DFT results

| compound | space group | system | measured | method | remark | result |
|---|---|---|---|---|---|---|
| monoclinic ZnWO₄ | - | - | - | r2SCAN+U+rVV10 | - | degree of elongation of the equilibrium particle shape 1.09; equilibrium morphology flatness 1.51; surface area fraction of the dominant form on the equilibrium crystal shape 22 %; Wulff-shape surface energy Σγ_hkl A_hkl/ΣA_hkl 0.96 J m⁻²; E_f of a 5 nm nanoparticle -2.013 eV per atom; sphericity of the equilibrium crystal shape 0.911 |
| Ti10Ga6N | P-31m | - | - | r2SCAN | - | average self-force constant of Ti 146 N/m; average self-force constant of Ga 146 N/m; average self-force constant of N 167 N/m |
| CuAu₃In₅Sn₃ | Cm | - | - | HSE06 | - | formation energy -0.16 eV per atom |
| Sr₃LaPt₂ | C2/m | - | - | r2SCAN | - | electronic density of states N(EF) with SO coupling 0.56 per eV per atom |
| VPtSi | P6₃/mmc | - | - | r2SCAN | - | absolute value of the spin moment μS at the V site (SOC included) 2.00 μ_B |
| GdS₂Br₂ | P-1 | - | - | r2SCAN+rVV10 | - | formation energy -1.47 eV per atom |
| Ba2RhAu | P21/m | - | - | r2SCAN | - | bare intraband plasma frequency ħω_p 1.61 eV; lowest principal unscreened plasma frequency 1.23 eV; energy of the lowest-lying plasmon 7.95 eV; solar-weighted absorptance of an optically thick sample 49 %; T_lum (film thickness 10 nm) 27 %; hyperbolic spectral bandwidth Δ(ħω) 0.00 eV |
| SrMoN₃ | P1 | strontium-site vacancy, Wyckoff site 1a, x = 0.06, y = 0.54, z = 0.47 | - | r2SCAN with HSE06 band edges | further charges may be stable | (2−/−) thermodynamic transition level above the valence band edge 1.03 eV; (2−/−) thermodynamic transition level below the conduction band edge 0.39 eV |
| La₂IrZn | Amm2 | - | - | r2SCAN | - | ε1 at 633 nm 1.4; imaginary part of the dielectric function at 633 nm 17 |
| CaZnOS | Cmc2₁ | - | CaZnOS (hexagonal, P63mc): density = 3.66 g/cm³ (calculated from lattice parameters) | r2SCAN | - | distance to the convex hull 24 meV per atom; energy of cohesion 4.41 eV per atom; calculated density 3.62 g/cm³ |
| Au₆Cu₇ | R-3m | (10-11) surface plane, t_film = 8.4 Å | - | PBEsol | - | work function 4.83 eV |
| Ti₃SnC | Cmcm | - | - | r2SCAN | - | position of the reflectivity dip 620 nm; reflectivity at the dip 44 % |